Calculations on PbO (I4/m) (+3.6% shear strain between [100] and [001]) with DFT-LDA (remark: without LO-TO splitting) yield a highest optical phonon frequency at Γ of 505 cm⁻¹.

With r2SCAN+U+rVV10, we obtain for Sn₂CrF₆ (P-1, #2) (remark: without LO-TO splitting) a highest optical phonon frequency at Γ of 477 cm⁻¹.